Task: estimate the r²SCAN result for Zr2Ac2O7 (space group Fd-3m, cubic) (remark: without LO-TO splitting).
Answer: highest Γ-point phonon frequency 709 cm^-1

Task: estimate the r²SCAN+rVV10 result for AgGaTe2 (silver gallium telluride) (space group P21/c, monoclinic).
Answer: elastic modulus c11 85.1 GPa, elastic modulus c12 29.3 GPa, elastic modulus c13 35.2 GPa, elastic modulus c22 54.6 GPa, elastic modulus c23 30.5 GPa and elastic modulus c33 71.8 GPa

Q: What does GGA-PBEsol give for the (10-11) surface plane of Ni4YB (space group P6/mmm, hexagonal) (non-spin-polarized)?
A: The workfunction is 3.9 eV.

Q: What does r²SCAN give for Al4Ag2LaSi (space group P4/nmm, tetragonal)?
A: The density of states at the Fermi energy is 0.23 per eV per atom.

Task: estimate the r²SCAN result for Ge36As30Se34 glass (at.%) (remark: a learned potential made the glass).
Answer: static dielectric constant 18.491

Q: What does HSE give for interstitial H in InS (space group Pnnm)?
A: The ε(1+/1-) − E_v is 1.80 eV and the E_c − ε(1+/1-) is 0.40 eV.

Task: estimate the r²SCAN+rVV10 result for TiN(001) on top of 4H-type SiC(11−20) (remark: this method failed its lab check).
Answer: ideal work of separation 1.99 J m⁻², work of adhesion W_ad (at most 2γ_metal) 1.99 J m⁻² and contact angle 83 degrees

Q: What does r²SCAN give for SrRhGeH (space group P4/mmm)?
A: The calculated band gap is 0.0 eV.

Task: estimate the r²SCAN result for Y2CuSn4 (space group Amm2).
Answer: reflectance at a wavelength of 450 nm 53 %, reflectance at a wavelength of 550 nm 56 %, reflectance at a wavelength of 633 nm 57 % and reflectance at a wavelength of 650 nm 56 %

Q: What does r²SCAN give for CuIr2Y3 (space group Pnma, orthorhombic)?
A: The maximum ρλ over the transport axes is 61.2 ×10⁻¹⁶ Ω m².

Q: What does r²SCAN+rVV10 give for Ge27Te23S50 glass (at.%) (remark: a learned potential made the glass)?
A: The phonon heat capacity C_v(500 K) in the harmonic approximation is 0.369 J g⁻¹ K⁻¹ and the phonon heat capacity C_v(600 K) in the harmonic approximation is 0.374 J g⁻¹ K⁻¹.

Task: estimate the evGW0@r²SCAN result for PbZrO4 (space group I41md, tetragonal).
Answer: calculated lowest direct bandgap 1.865 eV

Task: estimate the r²SCAN+U and HSE06 result for Ni3FeSe4 (space group P-43m) (remark: signs depend on the cell's orientation).
Answer: piezoelectric charge constant (d21) -0.2 pC/N, piezoelectric charge constant (d22) 3.6 pC/N, piezoelectric charge constant (d23) -2.5 pC/N, piezoelectric charge constant (d24) -0.3 pC/N, piezoelectric charge constant (d25) 10.4 pC/N and piezoelectric charge constant (d26) -13.3 pC/N

Task: estimate the r²SCAN result for Ca2InS4 (space group P-1).
Answer: elastic shear modulus 22.9 GPa, Young's modulus (Y) 57.4 GPa, Poisson's coefficient ν 0.25, D_calc 3.24 g cm⁻³, modulus of hydrostatic compression 38.4 GPa and universal elastic anisotropy index 0.16

Q: What does r²SCAN give for AgNa2As (space group Cmcm, orthorhombic)?
A: The bulk modulus B is 32 GPa.

Task: estimate the r²SCAN result for Ni4La2SbP3 (space group P-4m2, tetragonal).
Answer: elastic shear modulus 55.7 GPa, Young's modulus (Y) 146 GPa, Poisson's coefficient ν 0.31, D_calc 7.28 g cm⁻³, modulus of hydrostatic compression 130 GPa and universal elastic anisotropy index 0.25

Task: estimate the HSE result for B21O24N5 (space group C2, monoclinic).
Answer: V/N 20 Å^3/atom

Q: What does r²SCAN+rVV10 give for R-3m NaYS2(10-14) on Cc Ga2Se3(010)?
A: The ideal work of separation is 0.638 J m⁻², the shortest interfacial contact distance is 2.35 Å and the interface dipole is -1.17 eV.

Q: What does r²SCAN give for Ir3MoHf4 (space group I4/mmm, tetragonal)?
A: The total magnetic moment per atom is 0.0 μ_B/atom.

Q: What does LDA give for Al2Te3 (aluminum telluride) (space group R-3m, rhombohedral)?
A: The lowest zone-center optical phonon frequency (negative if imaginary) is -55.98 cm^-1.

Task: estimate the r²SCAN shifted to the HSE06 gap result for ScLaS3 (space group Pnma, orthorhombic).
Answer: calculated optical absorption onset relative to E_g 1.46 eV, energy at which direct absorption first reaches 10 per micrometre 2.98 eV, direct contribution to the absorption coefficient at 589 nm 0.21 per μm and η_max of an ideal 0.5 μm thick solar cell (direct transitions only) 6.1 %

Q: What does r²SCAN give for Ga4Zn3CuLa2 (space group P-4m2, tetragonal)?
A: The colour parameter L* is 79, the CIELAB a* is 1, the b* value is 1 and the C* (CIELAB color) is 1.

Q: What does r²SCAN give for PdSb3 (space group Im-3, cubic)?
A: The elastic shear modulus is 30 GPa and the Young's modulus (Y) is 79 GPa.

Q: What does r²SCAN give for Ag5PS4Cl2 (space group Amm2, orthorhombic)?
A: The minimum P–S interatomic distance is 2.07 Å, the minimum Ag–S interatomic distance is 2.50 Å and the minimum Ag–Cl interatomic distance is 2.61 Å.